Calculated properties

Task: estimate the DFT (r2SCAN) result for YCu2As2O4Te2 [C2/m].
Answer: width of hyperbolic range 0.49 eV and mean interband ε2 from 800 to 2500 nm 5.2

Task: estimate the DFT (PBEsol) result for Al3As4Ga [P-3m1].
Answer: lattice constant a 3.739 Å, lattice constant c 12.07 Å, density 5.117 g/cm³ and mean distance to the nearest neighbour 2.624 Å

Q: What does r2SCAN+rVV10 shifted to the HSE06 gap give for Br2Cu2IK [P21/m]?
A: The onset of direct absorption at 1 per μm is 3.57 eV, the computed onset above band gap is 0.27 eV, the onset of direct absorption at 10 per μm is 4.30 eV, the direct absorption at 589 nm is 0.00 per μm and the efficiency of an ideal solar cell 0.5 μm thick by direct absorption is 1.1 %.

Task: estimate the SevenNet-0 (machine-learned potential) result for ZnInAsS [R3m].
Answer: volume 25 Å³/atom

Task: estimate the DFT (r2SCAN) result for the interface between Zr5Si3 and Si(001), with segregated Sn.
Answer: interface energy 0.92 J/m²

Q: What does DFT (LDA) give for rock-salt GaTe [Fm-3m] (+0.75% uniaxial strain along [001])?
A: The density of states within about 0.2 eV of the Fermi level is 0.380 states/eV per atom, the mean Fermi velocity is 11.91 10⁵ m/s, the energy relative to the unstrained cell is 0.253 meV/atom and the uniaxial stress, positive in tension is 0.523 GPa.

Task: estimate the DFT (r2SCAN) result for AgBaCu [P-6m2].
Answer: wavelength (dip in reflectance) 480 nm and reflectance (dip in reflectance) 45 %

Q: What does DFT (r2SCAN) give for Pt4GaSn [P4/mmm]?
A: The electrons per atom (filled shells, Sn 5s) is 1.4, the band centre from the Fermi level (filled shells, Sn 5s) is -8.15 eV, the electrons per atom (filled shells, Sn 5p) is 2.5 and the band centre from the Fermi level (filled shells, Sn 5p) is -4.27 eV.

Q: What does r2SCAN with HSE06 band edges give for the interface between Li and ZnTe(001) (remark: this method failed a lab check: a barrier's change between two contacts on one III–V crystal; this method failed a lab check: a barrier's change between two nitrides or other such compounds on Si or Ge)?
A: The electron barrier is -0.0482 eV and the hole barrier is 2.01 eV.

Task: estimate the DFT (r2SCAN) result for a chemically disordered alloy of GaN1−xAsx (x = 0.073) [F-43m].
Answer: formation energy -0.5 eV/atom

Task: estimate the DFT (r2SCAN) result for Ir9V2Zn [P4/mmm].
Answer: nearest neighbours (V–Ir) 2.60 Å, nearest neighbours (Ir–Ir) 2.67 Å and nearest neighbours (Ir–Zn) 2.70 Å

Q: What does DFT (r2SCAN) give for a Ga atom occupying a N lattice site in pyrite-type N2Si (1 in 32)?
A: The lattice constant a is 4.503 Å, the mean distance from the doped site to its nearest neighbour is 1.788 Å and the change in volume per atom is 4.322 %.